Simulation summary

r²SCAN + SOC predicts that Cu$_{2}$HgSnSe$_{4}$ (space group Pmn2$_{1}$) (remark: The undoped crystal's own electrons and holes change the coefficient by 10 μV/K or more up to 10¹⁹ per cm³ at 300 K, up to 10²⁰ at 600 K and up to 10²⁰ at 900 K, and the second set's often at heavier doping and lower temperature too. Those values, of which some even have their sign reversed, hang on the gap, and on giving electrons and holes the same relaxation time. r2SCAN can close a real gap) has an intrinsic Seebeck coefficient at 300 K with DOS scattering of -79 μV/K, an intrinsic Seebeck coefficient at 600 K with DOS scattering of -61 μV/K and an intrinsic Seebeck coefficient at 900 K with DOS scattering of -49 μV/K.

r²SCAN + SOC gives CaCuScSe$_{3}$ (space group P2$_{1}$/m) (remark: The undoped crystal's own electrons and holes change the coefficient by 10 μV/K or more up to 10¹⁸ per cm³ at 600 K and up to 10¹⁹ at 900 K, and the second set's often at heavier doping and lower temperature too. Those values, of which some even have their sign reversed, hang on the gap, and on giving electrons and holes the same relaxation time. r2SCAN usually makes a gap too narrow. HSE06 gives these bands a gap of 1.21 eV) an intrinsic Seebeck coefficient at 300 K with DOS scattering of -604 μV/K, an intrinsic Seebeck coefficient at 600 K with DOS scattering of -369 μV/K and an intrinsic Seebeck coefficient at 900 K with DOS scattering of -264 μV/K.

HSE06 + SOC predicts that NaCuTiS3 (space group Pnma) has an intrinsic Seebeck coefficient at 600 K with DOS scattering of 448 μV/K and an intrinsic Seebeck coefficient at 900 K with DOS scattering of 276 μV/K.

HSE06 + SOC gives SrPdPt$_{2}$O$_{6}$ (space group Cmmm) an intrinsic Seebeck coefficient at 900 K with DOS scattering of -648 μV/K.